r2SCAN predicts that LaNi5O20Sr9 in #65 has a centre of the filled O p states of -2.02 eV.